Computed values

formula	symmetry	method	remark	result
orthorhombic SSc4Se2Si	Cmmm, orthorhombic	PBEsol	-	unit cell volume 305.1 Å³; number of atoms in the cell 16
tetragonal silver copper gold fluoride (Ag7CuAu8F32)	I422, tetragonal	PBE0	-	unit cell volume 1484 Å³; number of atoms in the cell 96
Ta2Ni2GeSi	Pmc21	r2SCAN	-	unit cell volume 163.3 Å³; number of formula units Z 2; volume per atom 13.61 Å³
pyrochlore yttrium hafnate	Fd-3m, cubic	r2SCAN	-	unit cell volume (88 atoms) 1144 Å³
tetragonal Ti-Ru-Rh-Al compound Ti2Ru3RhAl2	P4/mmm, tetragonal	PBEsol	-	unit cell volume (8 atoms) 110.4 Å³; volume per atom 13.80 Å³
hexagonal hafnium zirconium oxide (Hf2ZrO3)	P-62m, hexagonal	r2SCAN	-	unit cell volume 151.3 Å³; number of formula units Z 2
rhombohedral ordered Mg0.2Zn0.8O	R-3m, rhombohedral	SevenNet-l3i5 (machine-learned potential)	-	unit cell volume (hexagonal axes) 302.5 Å³; number of atoms in the cell 30
orthorhombic calcium cobalt oxide (CaCo2O4)	Cmcm, orthorhombic	PET-OMat-S (machine-learned potential)	-	unit cell volume 298.3 Å³; number of atoms in the cell 28; volume per atom 10.65 Å³
trigonal Co-Pd compound Co3Pd	P-3m1, trigonal	PBEsol	-	unit cell volume (Z = 4) 185.4 Å³; volume per atom 11.59 Å³
trigonal potassium rhodium oxide (KRhO2)	P-3m1, trigonal	PBEsol	-	unit cell volume (4 atoms) 50.71 Å³
full-Heusler GeRu2Ti	-	vdW-DF2	-	unit cell volume 241.0 Å³; number of formula units Z 4
cubic Li-Nb-Co-Al compound LiNbCoAl	F-43m, cubic	PET-OMat-S (machine-learned potential)	-	unit cell volume (16 atoms) 212.6 Å³; volume per atom 13.29 Å³
tetragonal lead metastannate	P4mm, tetragonal	PBE	-	unit cell volume 71.38 Å³; number of formula units Z 1
cubic gold	Im-3m, cubic	LDA	doubtful	unit cell volume 33.21 Å³; number of atoms in the cell 2; volume per atom 16.60 Å³
orthorhombic La-Ni-Ir compound La5Ni2Ir3	Immm, orthorhombic	r2SCAN+rVV10	-	unit cell volume (20 atoms) 480.0 Å³
tetragonal Mg-Pd-Ag compound MgPd2Ag	P4/mmm, tetragonal	AM05	-	unit cell volume (Z = 1) 61.91 Å³; volume per atom 15.48 Å³